{"compound": "NaNpS₄Tl₂", "space_group": "P2/m", "system": "237Np Mössbauer spectrum", "method": "r2SCAN+rVV10", "isomer shift against NpAl2 (Np) [mm/s]": -17}
{"compound": "Cl₈H₂NpTl", "space_group": "P-1", "system": "237Np Mössbauer spectrum", "method": "r2SCAN+rVV10", "isomer shift against NpAl2 (Np) [mm/s]": -27}
{"compound": "Li3NpPu2Te6", "space_group": "C2/m", "system": "237Np Mössbauer spectrum", "method": "r2SCAN+rVV10", "isomer shift against NpAl2 (Np) [mm/s]": 23}
{"compound": "I₄NaNp", "space_group": "C2/m", "system": "237Np Mössbauer spectrum", "method": "r2SCAN+rVV10", "isomer shift against NpAl2 (Np) [mm/s]": 27}
{"compound": "EuNpO₈P₂", "space_group": "P-1", "system": "237Np Mössbauer spectrum", "method": "r²SCAN", "isomer shift against NpAl2 (Np) [mm/s]": 19}